Q: What does r²SCAN give for tetragonal intermetallic Cu5Zn4Al [#123]?
A: The incompressibility is 136 GPa.

Task: estimate the r²SCAN result for tetragonal intermetallic SrPd2Au4 [#139].
Answer: average partial charge on strontium by Bader partitioning 1.46 e, average partial charge on palladium by Bader partitioning -0.03 e and average partial charge on gold by Bader partitioning -0.35 e

Task: estimate the r²SCAN result for Y2PtZn3 [Pmm2].
Answer: DOS at the Fermi level (SOC included) 0.56 per eV per atom and E_coh (SOC) 3.66 eV atom⁻¹

Task: estimate the r²SCAN result for trigonal intermetallic V3OsBe8 [#156].
Answer: density ρ 6.06 g cm⁻³, energy above the lowest-energy combination of other phases -22 meV per atom, cohesion energy 4.77 eV atom⁻¹ and D(E_F) 0.39 per eV per atom